CaY2Au2AgIn3 (space group Ima2) was studied in DFT-r2SCAN, where its unit cell volume equals 831.8 Å³, its number of atoms in the cell equals 36 and its volume per atom equals 23.10 Å³. BaSi6 (space group Cmcm) was studied in DFT (LDA), where its volume of the unit cell equals 541.5 Å³ and its number of formula units Z equals 4. Within DFT-r2SCAN, Rh2Pd2HgGa3 (space group P4/mmm) is found to have a volume of the conventional unit cell (8 atoms) of 118.2 Å³. Co2SiO4 (space group Pnma) was studied in rev-vdW-DF2, where its volume of the unit cell (28 atoms) equals 287.8 Å³. Within DFT-r2SCAN, AuGa3O6 (space group P2/m) is found to have a unit cell volume (Z = 1) of 136.4 Å³ and a volume per atom of 13.64 Å³. K2ClBr (space group R-3m) was studied in r2SCAN+rVV10, where its volume of the unit cell (hexagonal axes) equals 391.0 Å³ and its number of atoms in the cell equals 12. γ''-NbNi3 (space group I4/mmm) was studied in PW91, where its unit cell volume (Z = 2) equals 98.95 Å³. Within PET-MAD-S 1.6 (machine-learned potential), BaPd2Sn (space group C2/m) is found to have a volume of the unit cell (Z = 2) of 206.4 Å³. TiPt5Zn4 (space group P4/mmm) was studied in DFT-r2SCAN, where its volume of the unit cell equals 144.0 Å³ and its number of atoms in the cell equals 10. Within DFT-r2SCAN, SiI3 (space group R-3) is found to have a unit-cell volume (hexagonal axes, 24 atoms) of 1086 Å³. TlSc3N2 (space group P6_3/mmc) was studied in DFT-r2SCAN, where its unit-cell volume equals 182.6 Å³ and its number of atoms in the cell equals 12. Within DFT (LDA), ordered In0.75Al0.25As0.625P0.125Sb0.25 (space group Imm2) is found to have a unit-cell volume of 882.8 Å³ and a number of atoms in the cell of 32. Within DFT-r2SCAN, Pt5CdP (space group P4/mmm) is found to have a cell volume of 109.9 Å³ and a number of formula units Z of 1. Sc2Ni2N3Br3 (space group P-6m2) was studied in DFT-PBE, where its unit cell volume equals 168.6 Å³ and its number of atoms in the cell equals 10. Within DFT-r2SCAN, BaCaLa2Cu (space group P4/mmm) is found to have a cell volume V of 198.4 Å³ and a number of atoms in the cell of 5. Within HSEsol, BeMg3S2Te2 (space group R3m) is found to have a unit cell volume (hexagonal axes, Z = 3) of 593.4 Å³. YCuI (space group P-3m1) was studied in r2SCAN+rVV10, where its volume of the unit cell (Z = 2) equals 164.6 Å³. TaNbB4 (space group P6/mmm) was studied in DFT-r2SCAN, where its unit-cell volume equals 55.02 Å³, its number of formula units Z equals 1 and its volume per atom equals 9.170 Å³. Within MACE-MPA-0 (machine-learned potential), PtNi3Ge2Si2 (space group Pm) is found to have a volume of the conventional unit cell (Z = 1) of 109.7 Å³. OsPS (space group P2_1/c) was studied in DFT-r2SCAN, where its unit cell volume equals 184.4 Å³, its number of formula units Z equals 4 and its volume per atom equals 15.37 Å³. Cs2P2S6 (space group Immm) was studied in r2SCAN+rVV10, where its unit cell volume equals 588.0 Å³ and its number of formula units Z equals 2. Within r2SCAN+rVV10, K2GeTe5 (space group I4/mcm) is found to have a unit cell volume of 1070 Å³ and a number of formula units Z of 4. Within r2SCAN+rVV10, Ti5NbC3 (space group C2/m) is found to have a cell volume of 477.4 Å³ and a number of formula units Z of 4. elpasolite Rb2KGaF6 was studied in DFT-r2SCAN, where its unit cell volume equals 679.2 Å³ and its number of formula units Z equals 4.